Calculated properties

[r²SCAN+rVV10 with HSE06 band edges] SrIn₂O₄(100)/Li₂O(111): valence band offset of SrIn₂O₄ with respect to Li₂O = -0.741 eV, conduction band offset of SrIn₂O₄ with respect to Li₂O = -3.92 eV
[DFT (r2SCAN)] URhGa intermetallic [P-62m]: worst-axis resistivity scaling figure of merit ρ_0 × λ = 40.0 ×10⁻¹⁶ Ω m²